{"compound": "BeSiN2", "space_group": "Pmc21", "method": "DFT (PBE)", "total spin moment per formula unit [μB]": 0.00}
{"compound": "Tl2Cd3Te4", "space_group": "P-3m1", "method": "r2SCAN+rVV10", "magnetic moment per formula unit [μB]": 0.00}
{"compound": "MnAuF6", "space_group": "R-3", "method": "r2SCAN+rVV10", "remark": "another spin order may be lower", "total magnetic moment [μB per formula unit]": 2.0}
{"compound": "calcium gadolinium aluminum oxide CaGdAlO4", "space_group": "I4mm", "method": "r2SCAN meta-GGA", "net moment [μB per formula unit]": 0.00}
{"compound": "iron rhodium germanide Fe3Rh2Ge", "space_group": "P-3m1", "method": "r2SCAN+rVV10", "net magnetic moment [μB/formula unit]": 10.01}
{"compound": "molybdenum antimonide Mo3Sb7", "space_group": "Im-3m", "method": "rev-vdW-DF2", "total magnetic moment per formula unit [μB]": 0.00}
{"compound": "Ni-Fe compound Ni3Fe", "space_group": "P63/mmc", "method": "SCAN+rVV10", "magnetic moment [μB per formula unit]": 5.27}
{"compound": "Y-Th-Pt compound Y2ThPt", "space_group": "Pnma", "method": "r2SCAN meta-GGA", "remark": "the magnetic order is undecided", "net moment [μB per formula unit]": 0.73}
{"compound": "copper cadmium titanium oxide Cu3CdTi4O12", "space_group": "Im-3", "method": "DFT (PBE)", "remark": "in its own antiferromagnetic order", "net moment [μB/formula unit]": 0.00}
{"compound": "cobalt indium phosphide Co3In2P4", "space_group": "P21/m", "method": "r2SCAN+rVV10", "remark": "the magnetic order is undecided", "total spin moment [μB per formula unit]": 1.2}
{"compound": "Fe-Co-Al compound Fe2CoAl4", "space_group": "I4/mmm", "method": "r2SCAN meta-GGA", "net moment [μB per formula unit]": 2.15}
{"compound": "lithium nickel manganese oxide Li2Ni5MnO8", "space_group": "Immm", "method": "r2SCAN+U", "magnetic moment per formula unit [μB]": 1.00}
{"compound": "SnS", "space_group": "R3m", "method": "r2SCAN+rVV10", "magnetic moment [μB/formula unit]": 0.00}
{"compound": "RaCN2", "space_group": "R-3m", "method": "r2SCAN+rVV10", "net moment [μB/formula unit]": 0.00}
{"compound": "Ru2YSiC", "space_group": "Cmcm", "method": "r2SCAN meta-GGA", "magnetic moment per formula unit [μB]": 0.00}
{"compound": "scandium gold manganese oxide ScAu2MnO4", "space_group": "P-3m1", "method": "r2SCAN meta-GGA", "remark": "another spin order may be lower", "magnetic moment [μB per formula unit]": 4.0}
{"compound": "rubidium uranium sulfide RbUS3", "space_group": "Pm-3m", "method": "r2SCAN+rVV10", "magnetic moment [μB/formula unit]": 0.00}
{"compound": "barium nickel platinum oxide BaNi2PtO6", "space_group": "P312", "method": "PBE+U", "remark": "the magnetic order is undecided", "net magnetic moment per formula unit [μB]": 2.0}
{"compound": "Li8B2N6C", "space_group": "C2/m", "method": "r2SCAN+rVV10", "net magnetic moment per formula unit [μB]": 0.00}
{"compound": "zinc sulfide ZnS", "space_group": "C2/m", "method": "r2SCAN meta-GGA", "total magnetic moment [μB per formula unit]": 0.00}
{"compound": "calcium gold tin arsenide Ca3Au3SnAs2", "space_group": "P-62m", "method": "r2SCAN meta-GGA", "total magnetic moment [μB per formula unit]": 0.00}
{"compound": "barium palladium phosphide BaPd8P", "space_group": "Fm-3m", "method": "r2SCAN meta-GGA", "remark": "the magnetic order is undecided", "net moment [μB/formula unit]": 0.5}
{"compound": "Mg-Ti-Pt compound MgTiPt2", "space_group": "P4/mmm", "method": "r2SCAN meta-GGA", "remark": "other calculations of this phase find no net moment", "total spin moment per formula unit [μB]": 0.60}
{"compound": "TlCu7In8S16", "space_group": "I-4", "method": "r2SCANh", "total spin moment [μB per formula unit]": 0.00}
{"compound": "scandium magnesium gallium boride Sc2Mg3Ga2B8", "space_group": "P-6m2", "method": "r2SCAN meta-GGA", "total magnetic moment [μB per formula unit]": 0.00}
{"compound": "NaBC4N4", "space_group": "Fd-3m", "method": "r2SCAN meta-GGA", "net magnetic moment per formula unit [μB]": 0.00}
{"compound": "Hf2CBr2", "space_group": "P-3m1", "method": "r2SCAN+D4", "total spin moment per formula unit [μB]": 0.00}
{"compound": "TaCrSrRaO6", "space_group": "F-43m", "method": "r2SCAN meta-GGA", "net moment [μB per formula unit]": 0.00}
{"compound": "ZrAl3-type TlPd3", "method": "r2SCAN meta-GGA", "total spin moment [μB/formula unit]": 0.00}
{"compound": "hafnium zirconium chromium nitride Hf2ZrCrN4", "space_group": "Pmm2", "method": "HSE06 hybrid DFT", "remark": "another spin order may be lower", "total spin moment [μB/formula unit]": 3.12}
{"compound": "Mo-Ni-Cu compound MoNi3Cu4", "space_group": "P-4m2", "method": "r2SCAN+rVV10", "remark": "another spin order may be lower", "magnetic moment [μB per formula unit]": 1.93}
{"compound": "Ti3CN", "space_group": "Imm2", "method": "r2SCAN meta-GGA", "net magnetic moment [μB/formula unit]": 0.00}